DFT results

Formula, Space group, Functional, Remark, Result
In₄Se₃S, "Pmn2₁, #31", HSE06 hybrid DFT, -, calculated least direct gap 1.71 eV; calculated band gap with spin-orbit coupling 1.20 eV
La2Ti3O9, P63/m, HSE06 hybrid DFT, -, calculated least direct gap 5.66 eV; calculated band gap with spin-orbit coupling 5.55 eV
Ba₃Y₂NpO₉, "Immm, #71", r2SCAN+U, -, calculated least direct gap 2.32 eV; calculated band gap with spin-orbit coupling 2.14 eV
K₅Pr₄Si₄O₁₆F, "I4̄, #82", HSE06 hybrid DFT, 4f levels left out, calculated least direct gap 6.84 eV
CaMo₂O₄, "Fd3̄m, #227", GW (G0W0 from r2SCAN), -, calculated least direct gap 2.77 eV; calculated band gap with spin-orbit coupling 2.71 eV; quasiparticle weight at valence top 0.74; quasiparticle weight at conduction bottom 0.78
C₁₁H₁₁N₃O₂, "P1̄, #2", r2SCAN+rVV10, -, calculated least direct gap 1.34 eV
Rb2HfTeO6, Fm-3m, HSE06 hybrid DFT, -, calculated least direct gap 4.01 eV; calculated band gap with spin-orbit coupling 3.98 eV; calculated least direct gap with spin-orbit coupling 4.02 eV
C₁₀H₄Cl₅NO₂S, "P1̄, #2", HSE06 hybrid DFT, -, calculated least direct gap 3.19 eV; calculated band gap with spin-orbit coupling 3.15 eV